DFT results

formula & symmetry & case & functional & remark & result & experiment \\
\hline
Cd₂PtBr₈ & C2/m & - & r2SCAN+rVV10 shifted to the HSE06 gap & - & calculated absorption onset energy minus bandgap 0.10 eV; optical absorption edge at 10 μm⁻¹ (direct transitions only) 2.54 eV; direct absorption coefficient at 589 nm 0.00 per μm; ideal PCE at 0.5 μm absorber thickness (direct transitions only) 12.2 % & - \\
Th₃Si₂ & P4/mbm & using the r²SCAN-relaxed structure & RPA & - & heat of formation -0.7 eV atom⁻¹ & formation enthalpy -279.6 kJ/mol, or -0.5796 eV/atom (298 K) \\
V5Cr4Rh & P4/mmm & - & r2SCAN meta-GGA & - & average imaginary part of the interband relative permittivity (800–2500 nm) 38 & - \\
La₃CuSiSe₇ & P6₃ & conduction electrons & r2SCAN + spin-orbit coupling & - & thermoelectric power at 600 K and a carrier density of 1e+18 cm⁻³ -597 μV K⁻¹; thermoelectric power at 600 K and a carrier density of 1e+19 cm⁻³ -399 μV K⁻¹; thermoelectric power at 600 K and a carrier density of 1e+20 cm⁻³ -205 μV K⁻¹; thermoelectric power at 600 K and a carrier density of 1e+21 cm⁻³ -33 μV K⁻¹ & - \\
SiSe₂ & P2₁/c & - & r2SCAN and r2SCAN+rVV10 & - & ε∞ 5.28; ionic contribution to the dielectric constant 1.28; real part of the refractive index 2.30; refractive index anisotropy (Δn) 0.314; R (below Eg) 0.155; αe 11.2 Å³ per formula unit & - \\
Ba₂SiSe₄ & P2₁/m & at a temperature of 300 K & r2SCAN+rVV10 & - & cubic anharmonicity of the forces at classical thermal amplitudes as a percentage of the harmonic term 19; four-phonon percentage of the total scattering rate of heat-carrying phonons 14; wave-like tunneling share of κL in percent 14 & - \\
ScAl2B28 & P1 & - & r2SCAN meta-GGA & - & distance to the convex hull 0.0 meV atom⁻¹; cohesive energy per atom 6.11 eV atom⁻¹; density 2.73 g/cm^3 & - \\
PdSCl₂ & P-1 & - & r2SCAN+rVV10 shifted to the HSE06 gap & - & static index of refraction (electronic only) 2.44; ε∞ 5.95; refractive index at a wavelength of 589 nm 2.68; long-wavelength Δn 0.400; optical birefringence at 589 nm 0.497; optical absorption edge at 1 μm⁻¹ (direct transitions only) 2.63 eV & - \\
Sr₂CoTeO₆ & P2₁/c & - & r2SCAN+U & - & bulk modulus B0 139 GPa & - \\
TiBrI₂ & Ama2 & ε_[010] = +1%, uniaxial & HSE06+D3(BJ) & - & largest on-site spin moment 0.929 μB & - \\
ZrTiV₂S₈ & C2/m & - & DFT-LDA & doubtful: it includes the strain energy of another functional's geometry & heat of formation -1.2 eV atom⁻¹ & - \\
NiRh₂F₁₂ & P-1 & - & r2SCAN+U+rVV10 & without LO-TO splitting & ω_max(Γ) 716 cm-1 & - \\
SiS₂ & P2₁/c & point defect Hᵢ & HSE06 hybrid DFT & - & (1−/1+) CTL above the VBM 2.42 eV; (1−/1+) CTL below the CBM 1.66 eV & - \\
ordered Mg₀.₇₅Zn₀.₂₅Se & P-43m & - & HSE06 hybrid DFT & - & heat of formation -1.3 eV atom⁻¹ & - \\
CuScAs₂O₇ & C2 & - & r2SCAN meta-GGA & signs depend on the cell's orientation & Pockels coefficient r41 -8.67 pm/V; Pockels coefficient r43 -7.38 pm/V; Pockels coefficient r22 3.29 pm/V; Pockels coefficient r52 3.28 pm/V; Pockels coefficient r61 -2.19 pm/V; Pockels coefficient r63 -0.87 pm/V & - \\
trirutile ZnTa₂O₆ & - & - & r2SCAN+D4 & - & heat of formation -2.8 eV atom⁻¹ & - \\